Q: What does GW (G0W0 from r²SCAN) give for C₆H₁₂N₆O₁₀Zn (P-1, No. 2)?
A: The calculated band-gap energy is 5.5 eV.

Task: estimate the r2SCAN result for Cs₂PbGe (P-42c, No. 112).
Answer: calculated band-gap energy 1.2 eV

Task: estimate the HSE06 result for Ba₅Hf₄S₁₃ (I4/mmm, No. 139).
Answer: calculated band-gap energy 1.4 eV

Task: estimate the HSE06 result for Sc₂SiS (R-3m, No. 166).
Answer: calculated band-gap energy 0.0 eV

Task: estimate the r2SCAN result for Cs₄IrSi₂₂ (P4₂/mmc, No. 131).
Answer: calculated band-gap energy 0.0 eV

Q: What does LDA give for TaV₂Nb₂Si₁₀ (I4/mmm, No. 139) (at 7.5 GPa)?
A: The calculated band-gap energy is 0.0 eV.

Q: What does r2SCAN give for dicobalt boride (I4/mcm, No. 140)?
A: The calculated band-gap energy is 0.0 eV.
Experimentally, it has a band gap of 0 eV (a metal, no gap).

Task: estimate the HSE06 result for BaAuAs2 (Cmcm).
Answer: calculated band-gap energy 0.0 eV

Q: What does HSE06 give for Cd₂GeSe₄ (I-42m, No. 121)?
A: The calculated band-gap energy is 2.4 eV.

Q: What does HSE06 give for Li₄V₅O₁₀ (P1, No. 1)?
A: The calculated band-gap energy is 2.2 eV.

Q: What does HSE06 give for NaBa₂CeF₈ (I-4m2, No. 119)?
A: The calculated band-gap energy is 4.7 eV.

Task: estimate the LMBJ result for aluminum monoxycarbide (P-4m2, No. 115) (+1.5% biaxial strain in the (001) plane).
Answer: calculated band-gap energy 2.4 eV

Q: What does HSE06 give for Li2InO2F (Pmmn)?
A: The calculated band-gap energy is 4.3 eV.

Task: estimate the r2SCAN result for Co₇Sn (Fm-3m, No. 225) (on the lattice of Rh7Sn).
Answer: calculated band-gap energy 0.0 eV

Task: estimate the r²SCAN+U result for K₄SrPu₃O₁₂ (R-3, No. 148).
Answer: calculated band-gap energy 1.0 eV

Task: estimate the HSE06 result for Sr₃Al₂(SeO₃)₆ (R-3c, No. 167).
Answer: calculated band-gap energy 5.4 eV